DFT results

[r²SCAN] Y2AuGa3 (#156): E_f = -0.82 eV atom⁻¹
[r²SCAN] Ti2RhPd (#123): E_f = -0.67 eV atom⁻¹
[r²SCAN] La2ScZnO (#123): E_f = -1.36 eV atom⁻¹
[r²SCAN] Zr2MnZn6 (#164): E_f = -0.24 eV atom⁻¹
[GGA-PBEsol] Co3AuN (#115) (remark: not the ground state): E_f = 0.01 eV atom⁻¹
[r²SCAN] Ca3Rh3Ge8 (C2/m): E_f = -0.50 eV atom⁻¹
[r²SCAN] YbCu2Si2 (#139): E_f = -0.54 eV atom⁻¹
[r²SCAN] Mn6In2C3 (#84): E_f = -0.03 eV atom⁻¹
[WC] K2BaS2 (#139): E_f = -1.20 eV atom⁻¹
[r²SCANh] cadmium titanate (#26): E_f = -2.55 eV atom⁻¹ [measured: CdTiO3 (phase not stated): formation enthalpy -1231 kJ/mol (298 K)]
[r²SCAN+rVV10] Tl2IBr3 (#72): E_f = -0.63 eV atom⁻¹
[HSE] ScGaO3 (C2/m): E_f = -2.86 eV atom⁻¹
[r²SCAN] YScCu (#189): E_f = -0.17 eV atom⁻¹
[r²SCAN] YCu5O4 (#13): E_f = -1.29 eV atom⁻¹
[PET-OMat-S (machine-learned potential)] CoRuNiGa3 (#139): E_f = -0.30 eV atom⁻¹
[r²SCAN] Mg3Ag3Au2 (#47): E_f = -0.33 eV atom⁻¹
[r²SCAN+rVV10] TiZr3SSe7 (P3m1) (remark: doubtful: it includes the strain energy of another functional's geometry): E_f = -1.53 eV atom⁻¹
[PET-OMAD-S (machine-learned potential)] Au2In2Sn (#164): E_f = -0.15 eV atom⁻¹
[GGA-PBEsol] BaSr3Bi2In2S10 (#8): E_f = -1.29 eV atom⁻¹
[r²SCAN] Zr6FeGa2 (#189): E_f = -0.35 eV atom⁻¹
[r²SCAN+rVV10] KReCl6 (#216): E_f = -1.25 eV atom⁻¹
[r²SCAN] Mg6RhSb2 (#189): E_f = -0.38 eV atom⁻¹
[GGA-PBEsol] SrCuAs (#109): E_f = -0.76 eV atom⁻¹
[MS2] Ca3PrGe4 (#25): E_f = -0.71 eV atom⁻¹